Calculated properties

CdZnSeS (P3m1) by r²SCAN+rVV10 → volume of the unit cell 94.84 Å³, number of atoms in the cell 4, volume per atom 23.71 Å³
MgSc2Au intermetallic (Fm-3m, No. 225) by PET-OMAD-S (machine-learned potential) → volume of the unit cell 317.0 Å³, number of atoms in the cell 16
titanium niobium nitride Ti3NbN4 (Pmm2, No. 25) by SevenNet-0 (machine-learned potential) → volume of the unit cell 81.60 Å³, number of atoms in the cell 8, volume per atom 10.20 Å³
strontium tungsten oxide SrWO4 (I4_1/amd, No. 141) by SevenNet-0 (machine-learned potential) → volume of the unit cell (Z = 4) 425.9 Å³
GdPt2Zn3 intermetallic (P6/mmm, No. 191) by r2SCAN → volume of the unit cell (6 atoms) 103.3 Å³, volume per atom 17.21 Å³
CdZn2O3 (Cm) by PBEsol → volume of the unit cell 317.1 Å³, number of formula units Z 4
ZrHfSiGe (Pmmm, No. 47) by r2SCAN → volume of the unit cell (4 atoms) 73.92 Å³, volume per atom 18.48 Å³
Co2Pt2Zn intermetallic (I4/mmm, No. 139) by r2SCAN → volume of the unit cell (10 atoms) 132.0 Å³
tungsten molybdenum oxide WMoO4 (Cmmm, No. 65) by PET-MAD-S 1.6 (machine-learned potential) → volume of the unit cell (12 atoms) 131.9 Å³
manganese tin oxide MnSnO3 (R3c, No. 161) by rigid-ion Morse (force field) → volume of the unit cell (hexagonal axes, 30 atoms) 354.2 Å³, volume per atom 11.81 Å³
LuNi4Sn (F-43m) by r2SCAN → volume of the unit cell 332.4 Å³, number of atoms in the cell 24
Sc5SeS4 (Immm) by r2SCAN → volume of the unit cell 364.1 Å³, number of atoms in the cell 20
scandium aluminum gallium nitride Sc2AlGaN4 (C2/m, No. 12) by vdW-DF3-opt2 → volume of the unit cell 162.3 Å³, number of formula units Z 2
tin molybdenum sulfide SnMoS4 (Pm, No. 6) by rVV10 → volume of the unit cell 128.7 Å³, number of atoms in the cell 6
SrCaPBr (P4/mmm, No. 123) by PBEsol → volume of the unit cell 110.1 Å³, number of formula units Z 1
Ca2Pt2Bi3 intermetallic (C2/m, No. 12) by r²SCAN+rVV10 → volume of the unit cell 354.8 Å³, number of atoms in the cell 14
strontium lanthanum selenide Sr4LaSe5 (I4/mmm, No. 139) by r2SCAN → volume of the unit cell (20 atoms) 603.8 Å³
CoCu intermetallic (C2/m, No. 12) by EAM (force field) → volume of the unit cell (8 atoms) 91.51 Å³, volume per atom 11.44 Å³
TiNi15Al4 intermetallic (P4/mmm, No. 123) by LAK → volume of the unit cell 229.7 Å³, number of formula units Z 1, volume per atom 11.49 Å³
calcium tin tungsten oxide CaSnWO6 (P312, No. 149) by MS-PBEl → volume of the unit cell 125.2 Å³, number of formula units Z 1
SnGeO4 (I4_1md, No. 109) by r2SCAN → volume of the unit cell 257.1 Å³, number of formula units Z 4
Sn(OH)Br (C2/m) by r²SCAN+rVV10 → volume of the unit cell 293.8 Å³, number of atoms in the cell 16
Cd7S5Se2 (R3m, No. 160) by r2SCAN → volume of the unit cell (hexagonal axes, Z = 3) 1106 Å³, volume per atom 26.34 Å³
niobium molybdenum carbide Nb3MoC4 (I4/mmm, No. 139) by r²SCAN+SOC → volume of the unit cell 176.3 Å³, number of formula units Z 2, volume per atom 11.02 Å³
tantalum vanadium germanide Ta2V3Ge (P6_3/mmc, No. 194) by r2SCAN → volume of the unit cell (Z = 2) 179.0 Å³
RbKCuP (P21/m) by HSE06 → volume of the unit cell (Z = 2) 225.2 Å³
C15 ZrV2 by PET-OMAD-S (machine-learned potential) → volume of the unit cell 381.6 Å³, number of formula units Z 8
SrCd intermetallic (Pm-3m, No. 221) by PBE (remark: doubtful) → volume of the unit cell 67.45 Å³, number of formula units Z 1
spinel CdAl2O4 by PBE → volume of the unit cell (Z = 8) 609.0 Å³
WO2Br2 (P4/mmm, No. 123) by PET-MAD-S 1.6 (machine-learned potential) → volume of the unit cell 125.8 Å³, number of atoms in the cell 5
Sc2Cd intermetallic (Cmcm, No. 63) by PBEsol → volume of the unit cell (12 atoms) 262.9 Å³
thallium bismuth sulfide Tl2Bi8S13 (C2/m, No. 12) by r²SCAN+rVV10 → volume of the unit cell 1229 Å³, number of formula units Z 2